First-principles data

compound; space group; system; theory; remark; calculated band gap [eV]
O12 Ra1 Sr2 Y6; P6̄, No. 174; -; HSE; -; 4.49
half-Heusler HfIrBi; F4̄3m, No. 216; -; B3PW91; doubtful: the run may have ended in a false, metastable or unconverged electronic or spin state; 0.23
C14H8Fe2N6O4S4; P-1; at 8 GPa; DFT-LDA; -; 0.54
Cu2 Hf1 O4; I4₁/a, No. 88; -; r2SCAN+U; -; 1.61
K2 La1 O4 Y1; P2/m, No. 10; -; CAM-B3LYP; -; 8.28
Br3 K2 Tl1; Immm, No. 71; -; r2SCAN+rVV10; -; 3.98
In2 O7 P2; P2₁/c, No. 14; -; HSE; -; 4.76
Pt6Cu5Ga; Immm; -; r²SCAN; -; 0.00